Calculated properties

| Crystal | Space group | Functional | Result |
|---|---|---|---|
| monoclinic Pu₂CeRb₂S₆ | C2/m | r2SCAN+rVV10 | sizes of spin moments (with spin-orbit coupling, Ce) 0.72 μB; sizes of spin moments (with spin-orbit coupling, Pu) 4.30 μB; net spin moment (with spin-orbit coupling) 9.68 μB per formula unit |
| ZrFe4Ir | F-43m | r²SCAN | sizes of spin moments (with spin-orbit coupling, Zr) 0.39 μB; sizes of spin moments (with spin-orbit coupling, Fe) 2.74 μB; sizes of spin moments (with spin-orbit coupling, Ir) 0.84 μB; net spin moment (with spin-orbit coupling) 10.73 μB per formula unit |
| hexagonal Al₂AuIrTi₂ | P6̄m2 | r²SCAN | sizes of spin moments (with spin-orbit coupling, Ti) 0.44 μB |
| trigonal PuAlSrO₆ | P3̄1c | r²SCAN | sizes of spin moments (with spin-orbit coupling, Pu) 1.07 μB; net spin moment (with spin-orbit coupling) 0.96 μB per formula unit |
| monoclinic TiTl₃Cl₆ | P2₁/c | r2SCAN+U+rVV10 | sizes of spin moments (with spin-orbit coupling, Ti) 0.83 μB; net spin moment (with spin-orbit coupling) 1.00 μB per formula unit |
| tetragonal Zn₂Ir₄FeHf | P4/mmm | r²SCAN | sizes of spin moments (with spin-orbit coupling, Fe) 3.40 μB; sizes of spin moments (with spin-orbit coupling, Ir) 0.26 μB; net spin moment (with spin-orbit coupling) 4.27 μB per formula unit |
| tetragonal MoV₄Sb₄ | I4/m | r²SCAN | sizes of spin moments (with spin-orbit coupling, V) 1.42 μB; sizes of spin moments (with spin-orbit coupling, Mo) 0.68 μB |
| tetragonal IrFeTi₄ | P4/mmm | r²SCAN | sizes of spin moments (with spin-orbit coupling, Fe) 0.87 μB; net spin moment (with spin-orbit coupling) 0.27 μB per formula unit |
| rhombohedral U₃NaRb₃S₈ | R3̄m | r2SCAN+rVV10 | sizes of spin moments (with spin-orbit coupling, U) 1.78 μB; net spin moment (with spin-orbit coupling) 5.67 μB per formula unit |
| tetragonal AlWFe₂ | P4/mmm | r²SCAN | sizes of spin moments (with spin-orbit coupling, Fe) 2.13 μB |
| hexagonal CdAuCe | P6̄2m | r²SCAN | sizes of spin moments (with spin-orbit coupling, Ce) 0.94 μB; net spin moment (with spin-orbit coupling) 1.04 μB per formula unit |
| monoclinic IrCo₄S₈ | C2/m | r²SCAN | sizes of spin moments (with spin-orbit coupling, Ir) 0.33 μB |
| Sr4AuGa | P4/mmm | r2SCAN+rVV10 | sizes of spin moments (with spin-orbit coupling, Ga) 0.15 μB |
| Rb3AgNp2S6 | C2/m | r2SCAN+rVV10 | sizes of spin moments (with spin-orbit coupling, Np) 2.78 μB |
| monoclinic Pu₃FeRb₂O₁₂ | C2/m | r2SCAN+U | sizes of spin moments (with spin-orbit coupling, Fe) 3.90 μB; net spin moment (with spin-orbit coupling) 9.81 μB per formula unit |
| rhombohedral Mn₉NbHf₂ | R3̄m | r²SCAN | sizes of spin moments (with spin-orbit coupling, Hf) 0.19 μB |